Computed values

At the PW91 level, rhombohedral barium metatitanate shows a unit cell volume (hexagonal axes) of 200.5 Å³, a number of atoms in the cell of 15 and a volume per atom of 13.37 Å³.
At the DFT-PBEsol level, the lead hafnium tantalum oxide Pb₂HfTaO₆ (Fm3̄m) shows a unit cell volume of 542.2 Å³, a number of formula units Z of 4 and a volume per atom of 13.56 Å³.
According to r2SCAN+rVV10, MgSn2As2 (R-3m) has a unit cell volume (hexagonal axes) of 355.8 Å³ and a number of formula units Z of 3.
According to DFT-r2SCAN, L12 Pd₃Fe has a unit cell volume of 57.52 Å³ and a number of formula units Z of 1.
At the DFT-PBEsol level, Ba2ZnBi2 (Cmc21) shows a unit cell volume of 737.1 Å³ and a number of formula units Z of 4.
At the r2SCAN+U+rVV10 level, titanium oxynitrate (TiO(NO₃)₂) (P3₁) shows a unit cell volume of 308.4 Å³, a number of atoms in the cell of 30 and a volume per atom of 10.28 Å³.
According to DFT-PBEsol, NbMo2CrN2 (P4mm) has a unit cell volume (6 atoms) of 69.57 Å³.
According to r2SCAN+U, Cr₈Y₇LaTe₈O₄₈ (P1̄) has a unit cell volume (72 atoms) of 894.2 Å³ and a volume per atom of 12.42 Å³.
According to DFT-PBE, CdZnSSe (Cm) has a unit cell volume of 594.7 Å³ and a number of formula units Z of 6.
At the PET-MAD-S 1.6 (machine-learned potential) level, ZnCd₂S₂Se (I4̄m2) shows a unit cell volume (Z = 2) of 291.8 Å³.
At the DFT-r2SCAN level, Mg₇NaK₆H₈F₁₃ (Cm) shows a unit cell volume (Z = 2) of 869.4 Å³.
At the r2SCAN+U level, MnSbOF₅ (P1) shows a unit cell volume (8 atoms) of 112.8 Å³.
At the DFT-r2SCAN level, TiB (Pnma) shows a unit cell volume of 84.72 Å³ and a number of formula units Z of 4.
At the LDA+U level, Li2GaVO4 (I-4) shows a unit cell volume (16 atoms) of 171.1 Å³.
At the DFT-HSE06 level, BaAuZnGa2 (I-4m2) shows a unit cell volume of 228.8 Å³ and a number of formula units Z of 2.
According to DFT-r2SCAN, the sodium indium fluoride NaInF₄ (I4₁/amd) has a unit cell volume (24 atoms) of 286.6 Å³ and a volume per atom of 11.94 Å³.